Formula & Symmetry & Method & M_tot [μB per formula unit] \\
\hline
VO2(B) & C2/m, #12 & r2SCAN meta-GGA & 1.00 \\